Computed values

compound  symmetry  system  theory  remark  result
CuPt-ordered AlGaAs2  -  Si substitutional on Al, at the chemical potential limit most favorable to the defect  r2SCAN with HSE06 band edges  -  formation energy (E_F = E_g/2) 0.33 eV
monoclinic CaNiMoO6  Pc, monoclinic  -  r2SCAN+U  -  magnetic moment 0.00 μB per atom
Tl2SnTeO6  P-31c  -  r2SCAN+rVV10  -  conduction-band effective mass parallel to the ab plane 2.5 mₑ; m_e*[001] 0.73 mₑ
monoclinic Sn2AuAs3  Cc, monoclinic  holes  r2SCAN + spin-orbit coupling  The undoped crystal's own electrons and holes change the coefficient by 10 μV/K or more up to 10²⁰ per cm³ at 300 K, up to 10²⁰ at 600 K and up to 10²¹ at 900 K, and the second set's often at heavier doping and lower temperature too. Those values, of which some even have their sign reversed, hang on the overlap, and on giving electrons and holes the same relaxation time. r2SCAN can close a real gap. HSE06 gives these bands no gap  maximum S²σ/τ at 300 K 4.8 ×10¹⁰ W/(m K² s); maximum S²σ/τ at 600 K 15 ×10¹⁰ W/(m K² s); maximum S²σ/τ at 900 K 20 ×10¹⁰ W/(m K² s)
hexagonal Ir3LuB2  P6/mmm, hexagonal  -  DFT (r2SCAN)  -  electric field gradient V_zz at Lu 10.6 ×10²¹ V/m²; electric field gradient asymmetry η at the lutetium nucleus 0.00; magnitude of e²qQ/h at the Lu site 897 MHz; highest Lu NQR frequency 192 MHz; electric field gradient asymmetry η at the boron nucleus 0.00
SC16 CuCl  -  -  DFT (r2SCAN)  -  vibrational Helmholtz free energy at 50 K 26 meV per atom; vibrational Helmholtz free energy at 100 K 21 meV per atom; vibrational Helmholtz free energy at 200 K -3 meV per atom; vibrational Helmholtz free energy at 298 K -37 meV per atom; vibrational Helmholtz free energy at 600 K -186 meV per atom; vibrational Helmholtz free energy at 1000 K -443 meV per atom
MgGa2SiN4  I-42m  -  HSE06+D3  -  atomic volume 10.7 A^3/atom
orthorhombic GaCsGeSe3  Cmcm, orthorhombic  -  r2SCAN+rVV10 shifted to the HSE06 gap  -  computed onset energy in excess of the band gap E_g 0.40 eV; direct optical absorption onset E_onset at 10 μm⁻¹ 1.47 eV; linear absorption coefficient (direct transitions, 589 nm) 11 per μm; limiting efficiency of a 0.5-micrometre-thick solar cell based on the direct absorption spectrum 21.0 %